formula & space group & functional & result \\
\hline
In$_3$Se & R$\bar{3}$m, no. 166 & r²SCAN+rVV10 & conventional cell volume (hexagonal axes, 12 atoms) 313.6 Å³ \\
Cu2Si3O7 & Cmc21 & r²SCAN+U+rVV10 & conventional cell volume 709.9 Å³; number of formula units Z 4; volume per atom 14.79 Å³ \\
Mg4LiAg2 & R-3m & PBEsol & unit-cell volume (hexagonal axes, Z = 3) 414.1 Å³ \\
Cd$_8$Te$_6$SeS & F$\bar{4}$3m, no. 216 & Stillinger-Weber (force field) & volume of the conventional unit cell 2043 Å³; number of formula units Z 4; volume per atom 31.92 Å³ \\
Ag$_7$Pt & Fm$\bar{3}$m, no. 225 & MS2 & conventional cell volume 525.8 Å³; number of formula units Z 4; volume per atom 16.43 Å³ \\
full-Heusler MnCo$_2$Al & - & TM & conventional cell volume (16 atoms) 178.8 Å³; volume per atom 11.17 Å³ \\
MnCN$_2$ & R$\bar{3}$m, no. 166 & r2SCAN & volume of the conventional unit cell (hexagonal axes) 136.7 Å³; number of atoms in the cell 12; volume per atom 11.39 Å³ \\
luzonite-type InGa$_3$P$_4$ & P$\bar{4}$3m, no. 215 & r2SCAN & unit-cell volume 172.5 Å³; number of formula units Z 1 \\
CuScSe$_2$ & P3m1, no. 156 & rev-vdW-DF2 & unit-cell volume 97.03 Å³; number of formula units Z 1 \\
Nd$_3$AsTe$_3$ & I4$_1$32, no. 214 & r²SCAN+rVV10 & unit-cell volume (Z = 8) 1915 Å³ \\
CdMgSSe & Cm, no. 8 & PET-OMat-S (machine-learned potential) & conventional cell volume (16 atoms) 422.3 Å³; volume per atom 26.40 Å³ \\
CsAsF$_6$ & R$\bar{3}$, no. 148 & LDA & volume of the conventional unit cell (hexagonal axes) 363.0 Å³; number of atoms in the cell 24 \\
Cu2Ni2MnMg & Cmc2_1 & PBE & cell volume V (Z = 4) 315.6 Å³ \\
LiCuAl$_2$ & Fm$\bar{3}$m, no. 225 & PBEsol & volume of the conventional unit cell 214.7 Å³; number of atoms in the cell 16 \\
Nb$_2$VMo & Fm$\bar{3}$m, no. 225 & optB86b-vdW & cell volume 256.8 Å³; number of atoms in the cell 16 \\
KMnO2 & Cm & r²SCAN+U+rVV10 & volume of the unit cell 102.7 Å³; number of formula units Z 2 \\
Sc$_7$Ni$_2$Te$_2$ & Imm2, no. 44 & r2SCAN & unit cell volume 473.9 Å³; number of atoms in the cell 22 \\
Co$_2$Mo$_5$N$_8$ & P2/c, no. 13 & r2SCAN & unit cell volume 304.5 Å³; number of formula units Z 2 \\
CsCl-type TlBr & - & B3LYP & cell volume (2 atoms) 71.10 Å³; volume per atom 35.55 Å³ \\
TiIrCuAl6 & P4mm & PET-OMat-S (machine-learned potential) & cell volume V (9 atoms) 159.7 Å³ \\
Rh$_3$NiAl$_4$ & P4/mmm, no. 123 & optB88-vdW & cell volume 107.3 Å³; number of formula units Z 1; volume per atom 13.41 Å³ \\
Hf$_3$ZrSi$_2$ & Fmm2, no. 42 & r2SCAN & conventional cell volume (24 atoms) 450.0 Å³; volume per atom 18.75 Å³ \\
Pd4SeS3 & P-1 & PBEsol & cell volume 279.6 Å³; number of formula units Z 2 \\
KSbSeTe & R3m, no. 160 & PET-MAD-S 1.6 (machine-learned potential) & cell volume V (hexagonal axes) 393.1 Å³; number of atoms in the cell 12 \\